Simulation summary

AlGaAg2La4 (R-3m) was studied in r2SCAN, where its mean Bader atomic volume of lanthanum equals 25.3 Å^3, its mean Bader atomic volume of silver equals 29.1 Å^3, its mean Bader atomic volume of gallium equals 32.0 Å^3 and its mean Bader atomic volume of aluminum equals 31.8 Å^3.

Bi12LaSr15Br4 (Im-3m) was studied in LDA, where its bulk elastic modulus equals 35 GPa.